1. Sr₃CaIr₂Au₂In₈ (space group Cm): r²SCAN unit cell volume (32 atoms) 783.5 Å³, volume per atom 24.48 Å³
2. TaNb (space group P2₁/m): TPSS cell volume (4 atoms) 71.66 Å³
3. SnGe₃C (space group Cm): PBEsol cell volume V 394.9 Å³, number of atoms in the cell 20, volume per atom 19.75 Å³
4. Y₂MnCo₃ (space group R-3m): LDA conventional cell volume (hexagonal axes) 255.2 Å³, number of formula units Z 3
5. CsPdO6Br (space group P312): PET-OMat-S (machine-learned potential) unit cell volume 153.6 Å³, number of formula units Z 1
6. TiSnSi (space group P2₁/m): r²SCAN volume of the conventional unit cell 1494 Å³, number of atoms in the cell 78
7. CsRbPb2Cl6 (space group Pmn21): LDA unit-cell volume (20 atoms) 582.5 Å³
8. BaCaBeSb₂ (space group Cmc2₁): PBEsol cell volume V (Z = 4) 578.1 Å³, volume per atom 28.90 Å³